Computed values

With r2SCAN+rVV10 with HSE06 band edges, we obtain for CaCl2(100) [Pnnm] on top of MoSe2(0001) [P6_3/mmc] a ΔE_v (CaCl2 relative to MoSe2) of -3.59 eV and a ΔE_c (CaCl2 relative to MoSe2) of 2.05 eV.

With r2SCAN+rVV10 with HSE06 band edges, we obtain for P-3m1 MgI2(0001) on P-3m1 Li2CeP2(0001) a ΔE_v (MgI2 relative to Li2CeP2) of -2.93 eV and a ΔE_c (MgI2 relative to Li2CeP2) of -0.225 eV.

Calculations on Ga2O3(10-11) [R-3c] on top of YAlO3(110) [Pnma] with r2SCAN+rVV10 with HSE06 band edges yield a ΔE_v (Ga2O3 relative to YAlO3) of -0.32 eV and a ΔE_c (Ga2O3 relative to YAlO3) of -3.04 eV.

Measurements on the interface of Ge with ZrO2 find a valence band offset of 3.36 eV (Ge's edge is the higher, PLD film, XPS) and a conduction band offset of 1.76 eV (in size, XPS). With r2SCAN+rVV10 with HSE06 band edges, we obtain for Ge(111) [Fd-3m] on top of ZrO2(111) [Fm-3m] a ΔE_v (Ge relative to ZrO2) of 4.23 eV and a ΔE_c (Ge relative to ZrO2) of -0.0897 eV.

With r2SCAN+rVV10 with HSE06 band edges, we obtain for Bi2O2Se(112) [I4/mmm] on top of TlInSe2(110) [I4/mcm] a ΔE_v (Bi2O2Se relative to TlInSe2) of -0.896 eV and a ΔE_c (Bi2O2Se relative to TlInSe2) of -0.896 eV.

With r2SCAN+rVV10 with HSE06 band edges, we obtain for Pbcn BiVO4(010) on P43212 ZnP2(001) a ΔE_v (BiVO4 relative to ZnP2) of -2.20 eV.

With r2SCAN+rVV10 with HSE06 band edges, we obtain for CaMgC2O6(10-14) [R-3] on top of InBO3(10-14) [R-3c] a ΔE_v (CaMgC2O6 relative to InBO3) of -0.520 eV and a ΔE_c (CaMgC2O6 relative to InBO3) of 1.92 eV.

Calculations on R-3m Ba2NF(10-14) on I-4 ZnIn2Se4(100) with r2SCAN+rVV10 with HSE06 band edges yield a ΔE_v (Ba2NF relative to ZnIn2Se4) of 0.977 eV and a ΔE_c (Ba2NF relative to ZnIn2Se4) of 1.00 eV.

With r2SCAN+rVV10 with HSE06 band edges, we obtain for Ga7Te10(01-12) [R32] on top of CsCl(110) [Pm-3m] a ΔE_v (Ga7Te10 relative to CsCl) of 2.62 eV and a ΔE_c (Ga7Te10 relative to CsCl) of -2.48 eV.

With r2SCAN+rVV10 with HSE06 band edges, we obtain for MgTe(11-20) [P6_3mc] on top of TiO2(112) [I4_1/amd] a ΔE_v (MgTe relative to TiO2) of 2.85 eV and a ΔE_c (MgTe relative to TiO2) of 2.37 eV.

With r2SCAN+rVV10 with HSE06 band edges, we obtain for SrMg2N2(0001) [P-3m1] on top of ZnRh2O4(111) [Fd-3m] a ΔE_v (SrMg2N2 relative to ZnRh2O4) of 1.61 eV and a ΔE_c (SrMg2N2 relative to ZnRh2O4) of 1.62 eV.

With r2SCAN+rVV10 with dielectric-dependent hybrid r2SCAN band edges, we obtain for AlGaAs2(100) [P-4m2] [zincblende (110)] on top of ZnSnP2(110) [I-42d] (remark: not checked against measurements) a ΔE_v (AlGaAs2 relative to ZnSnP2) of 0.04 eV and a ΔE_c (AlGaAs2 relative to ZnSnP2) of 0.11 eV.

With r2SCAN+rVV10 with HSE06 band edges, we obtain for KDyS2(0001) [R-3m] on top of TaVO5(010) [Pnma] (remark: 4f levels left out) a ΔE_v (KDyS2 relative to TaVO5) of 3.20 eV and a ΔE_c (KDyS2 relative to TaVO5) of 2.86 eV.

Calculations on Ag4SiO4(101) [P4_2/n] on top of GeS(100) [Pnma] with r2SCAN+rVV10 with HSE06 band edges yield a ΔE_v (Ag4SiO4 relative to GeS) of -0.72 eV and a ΔE_c (Ag4SiO4 relative to GeS) of -0.61 eV.

Calculations on CaTiO3(010) [Pnma] on top of Y3TaO7(010) [C222_1] with r2SCAN+rVV10 with HSE06 band edges yield a ΔE_v (CaTiO3 relative to Y3TaO7) of -0.482 eV and a ΔE_c (CaTiO3 relative to Y3TaO7) of -1.62 eV.

With r2SCAN+rVV10 with HSE06 band edges, we obtain for RbDyO2(0001) [R-3m] on top of Bi2O2Te(101) [I4/mmm] (remark: 4f levels left out) a ΔE_v (RbDyO2 relative to Bi2O2Te) of 0.16 eV.